First-principles data

ZnV4S8 in F-43m by HSE -> calculated minimum vertical gap between the valence and conduction bands 1.44 eV
Cs2RbHfOF5 in I4mm by HSE -> calculated minimum vertical gap between the valence and conduction bands 6.10 eV, calculated band gap with SOC 6.08 eV, calculated direct gap E<sub>g</sub>,dir with spin-orbit coupling included 6.08 eV
Na3Tl3VCl8 in R-3m by HSE -> calculated minimum vertical gap between the valence and conduction bands 2.61 eV, calculated band gap with SOC 2.37 eV
KSb<sub>2</sub>(PO<sub>4</sub>)(SO<sub>4</sub>)<sub>2</sub> in P-1 by HSE -> calculated minimum vertical gap between the valence and conduction bands 5.67 eV, calculated band gap with SOC 5.56 eV, calculated direct gap E<sub>g</sub>,dir with spin-orbit coupling included 5.60 eV
Mg3P2 in P-3m1 by HSE -> calculated minimum vertical gap between the valence and conduction bands 2.62 eV; vs measured: Mg3P2 (Ia-3): band gap 1.6 eV (approximate value)
BiCu(CO<sub>3</sub>)<sub>2</sub> in P2<sub>1</sub>/c by r2SCAN+rVV10 -> calculated minimum vertical gap between the valence and conduction bands 2.08 eV
Na<sub>2</sub>ZnSiO<sub>4</sub> in Pc by HSE -> calculated minimum vertical gap between the valence and conduction bands 5.30 eV
MgNiP<sub>2</sub>O<sub>7</sub> in P2<sub>1</sub>/c by HSE -> calculated minimum vertical gap between the valence and conduction bands 5.76 eV